Simulation summary

D03 Mg3Tb; PBEsol (remark: other calculations of this phase find no net moment); magnetic moment 5.80 μB/formula unit
N4 Ti3 V1 (space group #221); r2SCAN; magnetic moment 0.00 μB/formula unit